formula & symmetry & system & theory & remark & result & lab value \\
\hline
Mn2Fe3Co2Ni3 & P4/mmm & - & DFT (r2SCAN) & doubtful: it includes the strain energy of another functional's geometry & formation energy from the elements 0.08 eV per atom & - \\
Tl3TaO4 & Imm2, No. 44 & - & r²SCANh & - & εs 14.4 & - \\
GaAl4PAs4 & Cm, No. 8 & - & DFT (LDA) & doubtful: it includes the strain energy of another functional's geometry & formation energy from the elements -0.45 eV per atom & - \\
K2Fe4O7 & P-31m, No. 162 & (10-10) face & r²SCAN+U & - & energy of adsorption Ead of H bound to an anion -0.67 eV & - \\
inverse spinel NiCo2O4 & Imma, No. 74 & - & r²SCAN+U & - & density 5.91 g/cc & NiCo2O4 (spinel, Fd-3m): density 6.015 g/cm³ (X-ray density) \\
filled skutterudite EuOs4Sb12 & - & - & r²SCAN+rVV10 & - & B/G ratio 1.97; longitudinal wave speed cL 4.38 km s⁻¹; sound velocity vT (shear mode) 2.41 km s⁻¹; average speed of sound 2.69 km s⁻¹; TD 278 K; minimum lattice contribution to the thermal conductivity 0.62 W/m-K & Debye temperature 304 K (filled skutterudite, single crystal, calorimetric, with separate Einstein mode) \\
I4_1/amd ZrSiO4(110)/Fm-3m NaF(100) interface & - & - & r²SCAN+rVV10 with HSE06 band edges & - & ΔEv (film relative to the substrate) 1.10 eV; ΔEc (film relative to the substrate) -1.24 eV & - \\
LaYGa2 & Amm2, No. 38 & - & DFT (r2SCAN) & - & elastic stiffness C44 29.5 GPa; elastic stiffness C55 27.8 GPa; elastic stiffness C66 61.8 GPa & - \\
TaGe & P2_13, No. 198 & - & DFT (r2SCAN) & - & modulus of elasticity in shear 99 GPa; E-modulus 253 GPa & - \\
Ag3Ga3Al2 & C2/m, No. 12 & - & DFT (r2SCAN) & - & CIE L* 87; a* 0.00; CIELAB b* -2; CIELAB chroma C* 2 & - \\
Rb4VTe4 & P4_2/nmc, No. 137 & - & r²SCAN+rVV10 & - & magnetization 0.030 T & - \\
Cu2InAlSe4 & I-4 & Se vacancy & DD-RSH-CAM & - & ε(2+/0) − Ev 0.53 eV; Ec − ε(2+/0) 1.50 eV & - \\
CoIn2Si2 & C2/m, No. 12 & - & DFT (r2SCAN) & - & bulk elastic modulus 90 GPa & - \\
Ba2Mg5Zn4 & C2/m, No. 12 & - & DFT (r2SCAN) & - & ε2^inter(0.5 eV) 98; ε2^inter(0.75 eV) 60; ε2^inter(1 eV) 39; ε2^inter(1.25 eV) 28; ε2^inter(1.5 eV) 24; ε2^inter(2 eV) 14 & - \\
HgCd2Se2S & Cmc2_1, No. 36 & F_S defect & hybrid DFT (HSE06) & - & ε(+/0) − Ev 1.20 eV; Ec − ε(+/0) 0.00 eV & - \\
F-43m ScPdSb(110) on Pnma Sb2S3(100) & - & - & r²SCAN+rVV10 with HSE06 band edges & - & ΔEv (film relative to the substrate) 1.28 eV; ΔEc (film relative to the substrate) -0.10 eV & - \\